formula & space group & case & functional & remark & result \\
\hline
Rb$_2$NiBr$_5$ & I4mm & - & MS1 & - & largest atomic spin magnetic moment 0.952 Bohr magnetons \\
Pd$_2$Si(11$\bar{2}$1)/MgF$_2$(101) & - & - & r²SCAN+rVV10 & this method failed a lab check: work of separation & work of interfacial separation 0.45 J m⁻² \\
MgYNi2Si2 & P-3m1 & (11-20) surface, 8.1 Å film & BLYP & - & vacuum work function 3.5 eV \\
Ge$_2$Bi$_2$TeSe$_5$ & Cm & - & r²SCAN+rVV10 & doubtful: it includes the strain energy of another functional's geometry & mixing enthalpy with respect to P$\bar{3}$1m GeBiTe$_3$ and P$\bar{3}$1m GeBiSe$_3$ 3.398 meV per atom \\
NpRu$_2$Si$_2$ & I4/mmm & - & r²SCAN & - & V$_{zz}$(Ru) 4.03 ×10²¹ V/m²; asymmetry parameter of the electric field gradient at Ru 0.03; modulus of the ruthenium nuclear quadrupole coupling e²Qq/h 44.8 MHz; highest NQR transition frequency for Ru 13.5 MHz; V$_{zz}$(Si) 2.20 ×10²¹ V/m²; asymmetry parameter of the electric field gradient at Si 0.02 \\
TiMnCo$_2$Ir$_2$In$_2$ & P$\bar{4}$m2 & - & r²SCAN & - & mean imaginary part of the interband dielectric function from 800 to 2500 nm 20 \\
BaCa3Pt & I4mm & - & r²SCAN+rVV10 & - & stiffness coefficient c$_{11}$ 51.8 GPa; stiffness coefficient c$_{12}$ 13.6 GPa; stiffness coefficient c$_{13}$ 9.3 GPa; stiffness coefficient c$_{33}$ 27.1 GPa; stiffness coefficient c$_{44}$ 10.1 GPa; stiffness coefficient c$_{66}$ 12.9 GPa \\
monoclinic aluminum niobate & - & - & r²SCAN & - & highest infrared-active longitudinal optical mode frequency 1036 cm^-1 \\
ferroelectric orthorhombic hafnia & - & (Ti$_{\mathrm{Hf}}$–H$_{\mathrm{i}}$) defect complex & r²SCAN & - & metastable acceptor ionization energy (−/0) 3.53 eV; metastable (2−/−) thermodynamic transition level above the valence band edge 3.46 eV; metastable (4−/3−) thermodynamic transition level above the valence band edge 5.08 eV; metastable (5−/4−) thermodynamic transition level above the valence band edge 5.07 eV \\
Ca$_2$OTe & P4/nmm & electrons as charge carriers & r²SCAN + spin-orbit coupling & - & thermoelectric power (TEP) at room temperature with doping of 1e+18 per cubic centimetre -391 μV/K; thermoelectric power (TEP) at room temperature with doping of 1e+19 per cubic centimetre -202 μV/K; thermoelectric power (TEP) at room temperature with doping of 1e+20 per cubic centimetre -64 μV/K \\
strontium tetrachloroaluminate (SrAl$_2$Cl$_8$) & I4$_1$/acd & - & r²SCAN+rVV10 & - & modulus of the aluminum nuclear quadrupole coupling e²Qq/h 2.92 MHz; highest NQR transition frequency for Al 0.874 MHz \\
Ba2CuMgSb2F14 & P-1 & - & r²SCAN & - & E$_{hull}$ 78 meV per atom; cohesive energy E$_c$ 4.42 eV/atom; density 4.76 g/cc; formation energy per atom including spin-orbit coupling -3.060 eV/atom \\
LaNiPdSi$_2$ & I$\bar{4}$m2 & - & r²SCAN & - & occupation n_5d per La atom 2.3; lanthanum 5d band centre (filled states only, Fermi level at zero) -2.67 eV; occupation n_4f per La atom 0.2; lanthanum 4f band centre (filled states only, Fermi level at zero) -2.21 eV; occupation n_3d per Ni atom 8.9; nickel 3d band centre (filled states only, Fermi level at zero) -1.83 eV \\
TiFe$_2$P$_2$ & P$\bar{3}$m1 & - & r²SCAN & - & d ln μ/d ln V of the magnetic moment μ 2.74; bulk modulus 119 GPa \\
AlCl5H2 & P1, triclinic & - & r²SCAN+D3(BJ) & doubtful & harmonic mean of the directional hole effective masses 4.740 mₑ \\
MoS2 & P63/mmc & B migration by the interstitial mechanism, bulk 2H, charge -1 & r²SCAN & - & 2D migration barrier in the (0 0 1) plane 1.04 eV; migration barrier ΔE$_m$ in all three dimensions (upper limit) 1.40 eV \\